C28H22O2S4 (P21/c), at 1 GPa by DD-r2SCANH => calculated smallest direct gap 2.181 eV
I5 Rb3 Tl2 (C2/m), Ba-on-Rb substitution (Ba_Rb), site 4i at 0.2 0 0.8 by r2SCAN+rVV10 with HSE06 band edges (remark: further charges may be stable) => transition level above valence band (+1/0) 3.14 eV, transition level below conduction band (+1/0) 0.66 eV
Sn3 Sr1 Te4 (P4/mmm) by HSE06 with spin–orbit coupling => undoped Seebeck coefficient with scattering by density of states (300 K) 198 μV/K, undoped Seebeck coefficient with scattering by density of states (600 K) 46 μV/K
A-type lanthanum(III) oxide, vacancy–Si defect pair (V_O–Si_La) by HSE06 => metastable transition level above valence band (+1/0) 4.70 eV, metastable transition level below conduction band (+1/0) 0.61 eV, metastable transition level above valence band (0/-1) 4.58 eV, metastable transition level below conduction band (0/-1) 0.73 eV
Hg3 Mg1 Te4 (I4̄2m) by r2SCAN+rVV10 => rms displacement at 298 K (Mg, c) 0.155 Å, rms displacement at 298 K (Mg, perpendicular to c) 0.157 Å, rms displacement at 298 K (Hg, c) 0.207 Å, rms displacement at 298 K (Hg, perpendicular to c) 0.206 Å, rms displacement at 298 K (Te, c) 0.150 Å, rms displacement at 298 K (Te, perpendicular to c) 0.153 Å
Ba2ScPt4Ga3 (P-4m2) by r2SCAN => interband ε2 (3 eV) 7.9, interband ε2 (5 eV) 5.9
Hf1 Pt8 Rh2 (C2/m) by r2SCAN => magnetisation 0.15 T, spin polarisation at Fermi level -1 %
F21 H3 Rb2 Ti4 (P1̄) by r2SCAN => bulk over shear modulus 1.83, longitudinal sound speed 2.73 km/s, transverse sound speed 1.54 km/s, mean sound speed 1.71 km/s, Debye temperature 207 K, minimum lattice thermal conductivity 0.53 W/(m K)